{"compound": "Fm-3m Cs₂TeBr₆(111)/R-3 MgPSe₃(0001)", "method": "r2SCAN+rVV10", "W_sep [J m⁻²]": 0.247, "d_min (film–substrate) [Å]": 3.85, "interface dipole potential [eV]": -0.0962}
{"compound": "Fm-3m HfO2(111) on Pmc21 AlGaN2(010) [wurtzite (10-10)]", "method": "r2SCAN+rVV10", "W_sep [J m⁻²]": 1.73, "d_min (film–substrate) [Å]": 1.93, "interface dipole potential [eV]": 0.00}